When monoclinic Y-Ag-Zn compound Y3Ag2Zn4 [#12] is calculated with r2SCAN, the states at the Fermi level per eV per atom of its element (Y 4d) is 1.23, the states at the Fermi level per eV per atom of its element (Ag 4d) is 0.059 and the states at the Fermi level per eV per atom of its element (Zn 3d) is 0.010.